| crystal | space group | theory | result |
|---|---|---|---|
| VW4Mo4 | Fmmm, no. 69 | r²SCAN | unit-cell volume 557.3 Å³; number of formula units Z 4 |
| Zr2CS MAX phase | P63/mmc | PET-MAD-S 1.6 (machine-learned potential) | unit cell volume (8 atoms) 124.4 Å³ |
| InLiO | C2/m | r²SCAN | volume of the unit cell 392.5 Å³; number of atoms in the cell 24 |
| CaCuN | Pmmm | r²SCAN | volume of the unit cell 136.8 Å³; number of formula units Z 3; volume per atom 15.20 Å³ |
| Mn2BeB2 | Cmmm | r²SCAN | cell volume V (10 atoms) 84.30 Å³ |
| SiGe | P63/mmc, no. 194 | DFT-LDA | unit cell volume 70.18 Å³; number of formula units Z 2 |
| Li6MnCl8 | Fm-3m, no. 225 | RPBE | cell volume V 1204 Å³; number of atoms in the cell 60 |
| AgTaWO6 | R3 | HSE | volume of the conventional unit cell (hexagonal axes, Z = 3) 349.4 Å³ |
| Sr7Mg4Cd13As16 | P3m1, no. 156 | r²SCAN+rVV10 | unit cell volume (40 atoms) 996.8 Å³; volume per atom 24.92 Å³ |
| Ba3Sc2N4 | C2/c | r²SCAN | cell volume V (Z = 4) 730.1 Å³ |
| Ba3B4O8Cl2 | P2/c, no. 13 | r²SCAN+rVV10 | unit-cell volume 596.0 Å³; number of atoms in the cell 34; volume per atom 17.53 Å³ |
| Mg2Ga | C2/m, no. 12 | r²SCAN | volume of the unit cell (Z = 4) 241.2 Å³ |
| PdPtAl2 | P4/mmm, no. 123 | r²SCAN+rVV10 | unit-cell volume (4 atoms) 56.76 Å³ |
| CsCdYF6 | P312 | GGA-PBEsol | volume of the unit cell 194.0 Å³; number of formula units Z 1 |
| SrLaZn2Si2 | P-3m1, no. 164 | SevenNet-l3i5 (machine-learned potential) | conventional cell volume 140.6 Å³; number of formula units Z 1 |
| CoMnO2(OH)2 | Fdd2, no. 43 | r²SCAN+U | unit cell volume (64 atoms) 499.8 Å³ |
| RbKS3 | Cmc21, no. 36 | MACE-MPA-0 (machine-learned potential) | volume of the unit cell (Z = 4) 613.0 Å³; volume per atom 30.65 Å³ |
| Nd8V7SiO32 | Pmm2, no. 25 | r²SCAN | cell volume 693.6 Å³; number of formula units Z 1; volume per atom 14.45 Å³ |
| Mg7MnO8 | P4/mmm, no. 123 | MACE-MPA-0+D3(BJ) (machine-learned potential) | volume of the unit cell (16 atoms) 154.5 Å³; volume per atom 9.655 Å³ |
| CsLa2CuSe4 | Cmcm, no. 63 | r²SCAN+rVV10 | volume of the conventional unit cell (32 atoms) 957.4 Å³; volume per atom 29.92 Å³ |
| Sr(HCO2)(OH) | P-1 | r²SCAN | volume of the unit cell (Z = 2) 189.6 Å³; volume per atom 13.54 Å³ |
| SnIn4Se7 | P-3m1 | r²SCAN+rVV10 | conventional cell volume (Z = 1) 308.8 Å³ |
| C17H17I2N2P | P-1 | r²SCAN+rVV10 | unit cell volume (Z = 2) 890.8 Å³ |
| TiPd5Si4 | P4/mmm | BEEF-vdW | unit cell volume 148.0 Å³; number of formula units Z 1; volume per atom 14.80 Å³ |
| RbNaTl2OBr2 | Imm2, no. 44 | rev-vdW-DF2 | unit cell volume (14 atoms) 456.1 Å³ |
| Ca3PdSi3 | C2/m, no. 12 | r²SCAN | cell volume V 606.2 Å³; number of formula units Z 4; volume per atom 21.65 Å³ |
| La3Rh2PdSn3 | P-62m, no. 189 | r²SCAN | volume of the conventional unit cell (9 atoms) 209.6 Å³ |
| FeCo3 | Pm-3m, no. 221 | AM05 | unit cell volume (Z = 1) 42.25 Å³ |
| SnSb7 | R3m | DFT-LDA | volume of the conventional unit cell (hexagonal axes) 701.7 Å³; number of formula units Z 3; volume per atom 29.24 Å³ |
| cotunnite (PbCl2) | Pnma, no. 62 | DFT-LDA | unit cell volume (12 atoms) 290.8 Å³ |
| DyMn4Si2 | P42/mnm | r²SCAN | conventional cell volume (14 atoms) 222.9 Å³; volume per atom 15.92 Å³ |
| Sr5PbO6 | C2/m | r²SCAN | volume of the unit cell (24 atoms) 413.8 Å³; volume per atom 17.24 Å³ |